Simulation summary

YCuOS [P4/nmm] by PBEsol -> atomic volume 14.6 Å³ per atom
CuAu2AgIn [P3m1] by r2SCAN -> lowest optical-branch frequency at the BZ center (negative for an imaginary mode) 45.32 1/cm
RbKTe [Pnma] by r²SCAN+rVV10 -> average Bader charge of Rb 0.76 e, average Bader charge of K 0.76 e, average Bader charge of Te -1.52 e
BiAlRuO6 [P42nm], at 300 K by r2SCAN -> cubic-to-harmonic force ratio in percent at classical thermal displacements 13, % of heat-carrying phonon scattering from 4ph processes 3, wave-like tunneling share of κ_L in percent 3
NaNiTiS4 [Cm], at 2.5 GPa by r2SCAN -> lowest optical-branch frequency at the BZ center (negative for an imaginary mode) 51.37 1/cm
double perovskite Ba2InSbO6, F substitutional on O by r²SCAN with HSE06 band edges (remark: further charges may be stable) -> (+/0) thermodynamic transition level above the valence band edge 2.61 eV, (+/0) thermodynamic transition level below the conduction band edge 0.01 eV
Ba2GeSe4 [P21/m], electrons by r²SCAN + SOC -> Seebeck coefficient at 300 K and a carrier concentration of 1e+18 cm⁻³ -442 uV/K, Seebeck coefficient at 300 K and a carrier concentration of 1e+19 cm⁻³ -255 uV/K, Seebeck coefficient at 300 K and a carrier concentration of 1e+20 cm⁻³ -120 uV/K, Seebeck coefficient at 300 K and a carrier concentration of 1e+21 cm⁻³ -25 uV/K
ZnGa2Te4 [I-42m] by LDA -> computed bandgap energy 0.50 eV; vs observed: ZnGa2Te4 (defect chalcopyrite, I-4): band gap = 1.35 eV (298 K)
rocksalt PbS(100) surface by r²SCAN+rVV10 -> surface ionisation energy 4.40 eV; vs observed: PbS (Fm-3m): surface ionisation energy = 5 eV (photoemission threshold)
W5Pt [Cmmm] by HSE06 -> lowest optical-branch frequency at the BZ center (negative for an imaginary mode) -54.60 1/cm
C12H16Cl3N8Ru [C2/c] by r²SCAN+rVV10 -> occupation n_1s per H atom 0.6, DOS-weighted average of E − E_VBM over occupied H 1s states -8.11 eV, occupation n_3p per Cl atom 5.6, DOS-weighted average of E − E_VBM over occupied Cl 3p states -2.71 eV
BiRhS [P213], H at an interstitial site, growth conditions giving the lowest defect formation energy by r²SCAN with HSE06 band edges -> formation energy at the VBM for charge state +1 0.89 eV, formation energy at the VBM for charge state 0 1.82 eV
LiCrUSe4 [Imma] by r2SCAN -> magnetic polarization J 0.34 T, spin polarization P at the Fermi energy 100 %
MgCoSn4 [I4/mcm] by r2SCAN (remark: metallic, and in good metals electrons carry most of the heat) -> ratio of bulk to shear moduli (K/G) 2.38, longitudinal acoustic velocity 3.76 km s⁻¹, S-wave velocity V_S 1.95 km s⁻¹, Debye sound velocity v_D 2.19 km s⁻¹, T_Debye 233 K, minimal lattice thermal conductivity (k_min) 0.55 W/m·K
Pd2P [Fm-3m], constrained to the Cu2P lattice by PBEsol (remark: without LO-TO splitting) -> top zone-centre optical mode 372 1/cm
Cs2YbIBrCl2 [I4mm] by r²SCAN+rVV10 -> shortest Yb–Cl bond length 2.70 Å, shortest Yb–Br bond length 2.85 Å, shortest Yb–I bond length 3.13 Å, shortest Cs–Cl bond length 3.62 Å
CaMgSi2O6 diopside, Si-on-Mg antisite by r²SCAN with HSE06 band edges (remark: further charges may be stable) -> (2+/0) thermodynamic transition level above the valence band edge 5.27 eV, (2+/0) thermodynamic transition level below the conduction band edge 1.74 eV
ScHf5Zr2 [Fmm2] by r2SCAN -> interband ε_2 averaged over 800–2500 nm 37
Cs2PtI6 [Fm-3m], +1.5% biaxial strain in the (111) plane, other dimensions held by r2SCAN -> m_e* 0.44 m_0
PbWF6 [P312] by PBEsol -> bulk modulus 25 GPa
Sc2Pt4Ga3 [C2/m] by r2SCAN -> g(E_F) 0.26 per eV per atom
BaHfSe3 [Cmcm] by r²SCAN+rVV10 shifted to the HSE06 gap -> computed E_onset − E_g 0.62 eV, optical absorption edge at 10 μm⁻¹ (direct transitions only) 2.19 eV, direct absorption coefficient at 589 nm 8.1 per μm, ideal PCE at 0.5 μm absorber thickness (direct transitions only) 15.8 %
YNi3AuB [P6/mmm] by r2SCAN -> shear modulus of elasticity 61.5 GPa, tensile modulus 164 GPa, Poisson ratio (ν) 0.33, ρ 9.71 g cm⁻³, bulk modulus 163 GPa, universal anisotropy 0.66
DyNiGe3 [Cmmm] by r2SCAN -> g(E_F) 0.25 per eV per atom